{"compound": "tetragonal Nb2Co2AlSb", "space_group": "No. 115", "method": "r2SCAN meta-GGA", "calculated least direct gap [eV]": 0.37}